Calculated properties

Q: What does DFT-LDA give for Cd2SSe [Cccm] (remark: doubtful: it includes the strain energy of another functional's geometry)?
A: The ΔE vs. I41/amd order is -0.505 meV/atom.